crystal; symmetry; functional; result
CuMoPt6; P4/mmm, no. 123; r2SCAN; "plasma frequency 3.82 eV; RMS Fermi velocity 3.63 ×10⁵ m/s; ρ·λ 13.7 ×10⁻¹⁶ Ω m²; minimum plasma frequency 3.45 eV; largest principal plasma frequency 3.99 eV; product of bulk resistivity and mean free path (ρ_0λ) along the optimal axis 12.8 ×10⁻¹⁶ Ω m²"
MnPd8Ga2; C2/m; r2SCAN; "plasma frequency 3.95 eV; RMS Fermi velocity 4.67 ×10⁵ m/s; ρ·λ 16.6 ×10⁻¹⁶ Ω m²; minimum plasma frequency 3.70 eV; largest principal plasma frequency 4.34 eV; product of bulk resistivity and mean free path (ρ_0λ) along the optimal axis 15.0 ×10⁻¹⁶ Ω m²"
AuP2Sc; P4/nmm, no. 129; r2SCAN; "plasma frequency 4.71 eV; RMS Fermi velocity 6.56 ×10⁵ m/s; ρ·λ 17.6 ×10⁻¹⁶ Ω m²; minimum plasma frequency 2.21 eV; largest principal plasma frequency 5.55 eV; product of bulk resistivity and mean free path (ρ_0λ) along the optimal axis 13.3 ×10⁻¹⁶ Ω m²"
CoMn3Si; P213, no. 198; r2SCAN; "plasma frequency 1.92 eV; RMS Fermi velocity 1.87 ×10⁵ m/s; ρ·λ 28.5 ×10⁻¹⁶ Ω m²; spin polarization of the current 29 %"
CeLu3Ru3; R3m; r2SCAN; "plasma frequency 3.15 eV; RMS Fermi velocity 4.13 ×10⁵ m/s; ρ·λ 21.6 ×10⁻¹⁶ Ω m²; minimum plasma frequency 2.97 eV; largest principal plasma frequency 3.23 eV; product of bulk resistivity and mean free path (ρ_0λ) along the optimal axis 20.5 ×10⁻¹⁶ Ω m²"